## beta-GaSe, hole transport
HSE06 with spin–orbit coupling results
900 K Seebeck coefficient when doped to 1e+18 carriers per cubic centimeter: 576 uV/K
900 K Seebeck coefficient when doped to 1e+19 carriers per cubic centimeter: 379 uV/K
900 K Seebeck coefficient when doped to 1e+20 carriers per cubic centimeter: 190 uV/K
900 K Seebeck coefficient when doped to 1e+21 carriers per cubic centimeter: 34 uV/K